We ran DFT-PBEsol on AlNiHf [P-62m, no. 189] (-2.4% uniaxial strain along [1-100]) and found that its DOS within ~0.2 eV of EF is 0.483 states/eV per atom and its stress along the uniaxial loading direction (positive for tension) is -1.627 GPa.
We ran mBEEF on the Rb₂PBr₅ (100) surface [I4mm, no. 107] (19.3 Å film) and found that its E_vac − E_CBM is 3.54 eV.
We ran r²SCAN+rVV10 on AsSAt [P2₁/c, no. 14] and found that its E_hull is 0.0 meV/atom, its density ρ is 5.79 g/cm^3 and its formation enthalpy with spin-orbit coupling is -0.123 eV atom⁻¹.
We ran DFT-r2SCAN on MoK₂H₇ [C2/c, no. 15] and found that its saturation magnetic polarisation Js is 0.11 T.
When ScTl₂F₅ [C2/c, no. 15] is calculated with DFT-HSE06, the calculated band-gap energy is 5.03 eV.
We ran DFT-r2SCAN on the (110) surface of NbReS2Te2 [Imm2] (15.3 Å film) and found that its work function is 4.80 eV.
When ordered YMg₀.₅Zn₃.₅ [P-4m2, no. 115] is calculated with DFT-r2SCAN, the cell volume per atom is 18.4 A^3/atom.
We ran r²SCAN with HSE06 band edges on an In substitutional on Cd (In_Cd) in ordered Mg₀.₂₅Cd₀.₇₅O [P-43m, no. 215] (remark: Its formation energy is below zero at every Fermi level, so either the crystal takes up this defect in bulk, or a competing phase that would limit it isn't listed) and found that its ε(1+/0) − Ev is 1.80 eV and its Ec − ε(1+/0) is 0.03 eV.
We ran DFT-HSE06 on Ga₂Ni₄YLa [P-6m2, no. 187] and found that its cell volume per atom is 17.2 A^3/atom.
When a neutral In vacancy defect (Vac_In) in In₉HfLa₂ [P4/mmm, no. 123] (site 1c at 0.5 0.5 0, In-rich) is calculated with DFT-r2SCAN, the ΔEf is 0.41 eV.
When the R-3m Ge₄As₂Te₇ (0001)/R-3 zinc metagermanate (0001) interface is calculated with r²SCAN+rVV10, the interface separation energy is 0.52 J/m^2 and the minimum interfacial distance is 2.77 Å.
When NiS₃O₉ [Cc, no. 9] is calculated with r²SCAN+U (remark: without LO-TO splitting), the ω_max(Γ) is 1345 cm-1.
When Zn2SnSb2Te [P3m1] is calculated with r²SCAN with spin-orbit coupling, the signed inversion gap at the r2SCAN level (positive if normal, negative if inverted) is -0.15 eV.
We ran DFT-r2SCAN on Sn₂YLa₂ [P4/mbm, no. 127] and found that its average Bader charge of La is 1.24 e, its average Bader charge of Y is 0.96 e and its average Bader charge of Sn is -1.72 e.
When AgPd₅Sc₆ [Immm, no. 71] is calculated with DFT-r2SCAN, the ΔHf is -0.80 eV atom⁻¹.
We ran DFT-r2SCAN on BaEr2Si3O10 [P21/m] and found that its electron effective mass me* at 10° to [101] is 0.42 m_e, its electron effective mass me* at 4° to [10−1] is 0.50 m_e and its electron m* (∥ b) is 0.51 m_e.
We ran DFT-r2SCAN on Ga₂AuRhCa [P4/nmm, no. 129] and found that its NN Rh–Ga separation is 2.40 Å, its NN Au–Ga separation is 2.62 Å and its NN Ca–Ga separation is 3.29 Å.
When Si on Ga's site in La3GaO6 [Cmc21] (in the growth that favours it most) is calculated with r²SCAN with HSE06 band edges (remark: further charges may be stable), the formation energy ΔEf with the Fermi level at the center of the bandgap is -0.60 eV.
When a sheet of SnAt2 (two layers, turned 180°, At over Sn) is calculated with r²SCAN+rVV10, the binding energy per unit area between the two layers is 0.218 J/m^2.
When zircon-type VLuO₄ [I4₁/amd, no. 141] is calculated with DFT-r2SCAN, the highest polar longitudinal optical phonon frequency is 972 cm-1.
We ran SOGGA11 on Sn₂AgNi₄Sb [I4/mmm, no. 139] and found that its ΔHf is 0.04 eV atom⁻¹.
We ran r²SCAN+U on Am₄Mn₃NiO₁₂ [P-1, no. 2] and found that its unscreened plasma frequency is 0.22 eV, its Fermi-surface rms average of vF is 1.10 ×10⁵ m/s, its minimum plasma energy ħω_p is 0.21 eV, its maximum Drude plasma frequency is 0.23 eV and its spin polarization P of the electric current is -48 %.
We ran DFT-PBEsol on Hf3NbNi2 [Fmm2] and found that its bulk modulus B is 158 GPa.
We ran PET-OMat-S (machine-learned potential) on W₃HfN₂ [P4mm, no. 99] and found that its bulk modulus B is 288 GPa.
When fluorite-type Al₂Pt (-3.6% uniaxial strain along [001], other dimensions held) is calculated with MEAM (force field), the lowest Γ-point phonon frequency excluding acoustic modes (imaginary reported as negative) is 351.1 cm-1.
We ran HSE12 on PtPdTm₂Sb₂ [P-4m2, no. 115] (1 + 1 superlattice) (remark: doubtful: the cells may be in different spin or electronic states, so their differences needn't come from the stated change) and found that its calculated band-gap energy is 0.46 eV.
When Co₄Fe [I4/m, no. 87] is calculated with DFT-r2SCAN, the iron 3d occupation number per atom is 6.7, the centroid of the occupied Fe 3d PDOS (EF = 0) is -3.38 eV, the cobalt 3d occupation number per atom is 7.7 and the centroid of the occupied Co 3d PDOS (EF = 0) is -3.20 eV.
When a dilute solid solution of gallium in Ni₃CoSi₄ [Pm, no. 6] is calculated with DFT-r2SCAN, the Ga solution enthalpy is 0.07 eV, the solution enthalpy ΔH_sol of Ga at the solid solubility limit is 0.36 eV and the Ga solute misfit volume ΔV is 2.2 Å³.
We ran HSEsol on Ir₅Cr [Cmmm, no. 65] and found that its magnetic moment per atom is 0.18 μB/atom.
We ran DFT-r2SCAN on ZnAuAg₆ [Amm2, no. 38] and found that its interband ε2 averaged over 800–2500 nm is 26.
When Ta5Mn4Pd [P4/mmm] is calculated with DFT-r2SCAN, the unscreened plasma frequency is 3.22 eV, the Fermi-surface rms average of vF is 4.31 ×10⁵ m/s, the ρ0λ product is 22.2 ×10⁻¹⁶ Ω m², the minimum plasma energy ħω_p is 2.07 eV, the maximum Drude plasma frequency is 3.67 eV and the ρλ product along the best axis is 17.1 ×10⁻¹⁶ Ω m².
We ran DFT-HSE06 on Ge→Sb substitution at the NiGe(101)/Ge(111) junction interface (1.79×10¹⁴ per cm²) (remark: an idealized interface; the same calculation in r2SCAN failed its lab check) and found that its barrier height for electrons (ΦB,n) is 0.54 eV and its p-type Schottky barrier height is 0.21 eV.